r2SCAN+rVV10 run on tetragonal Bi₂O₂Te(101) with a rhombohedral CdCl₂(0001) overlayer finished: work of separation per unit area = 0.23 J/m^2, shortest interatomic distance across the interface = 3.43 Å
r2SCAN+rVV10 run on hexagonal Ti₅Si₃(101̄0) with a cubic Fe₄N(110) overlayer finished: work of separation per unit area = 4.98 J/m^2, shortest interatomic distance across the interface = 2.34 Å, V_CPD = 0.35 eV
r2SCAN+rVV10 run on orthorhombic ScAlO₃(110) with a hexagonal Co(0001) overlayer, fit 2 (remark: this method failed a lab check: work of separation) finished: work of separation per unit area = 1.30 J/m^2
r2SCAN+rVV10 run on Cd(0001) on Al-ended Ti3AlC2(0001) (312 MAX structure) finished: interface separation energy = 1.51 J/m^2, adhesion work (no more than twice the surface energy of the metal) = 0.919 J/m^2, wetting angle = 0 deg, interfacial distance = 2.48 Å
r2SCAN+rVV10 run on I-42d CuAlTe2(001) on I-42d CdSnAs2(100), fit 2 finished: work of separation per unit interface area = 1.78 J/m^2, shortest interatomic distance across the interface = 2.35 Å, interface dipole barrier = 0.96 eV
r2SCAN+rVV10 run on C2/m As2Te3(100) on Ibam SiSe2(100) finished: work of separation per unit area = 0.19 J/m^2, shortest interatomic distance across the interface = 3.47 Å, potential step due to the interface dipole = 0.08 eV
r2SCAN+rVV10 run on Ru(0001) on Ti-ended Ti2SC(0001) (211 MAX structure) finished: interface separation energy = 5.29 J/m^2, adhesion work (no more than twice the surface energy of the metal) = 5.29 J/m^2, wetting angle = 51 deg, interfacial distance = 2.28 Å
r2SCAN+rVV10 run on cubic CuAu₃(110) with a cubic PtAl(110) overlayer finished: work of separation per unit area = 3.17 J/m^2, shortest interatomic distance across the interface = 2.48 Å, V_CPD = 0.03 eV